Computed values

With TPSSh, we obtain for ordered ZnSe₀.₁₂₅Te₀.₈₇₅ [Pmm2, orthorhombic] (applied [100]–[001] shear of +1.2%) (remark: doubtful) an extinction coefficient at 589 nm of 0.060 and an extinction coefficient at 193 nm of 2.163. Calculations on Hf₆Ga₂Ge [P4/mmm, tetragonal] with PBEsol (remark: doubtful: two programs disagree under PBEsol) yield an extinction coefficient at 589 nm of 3.351.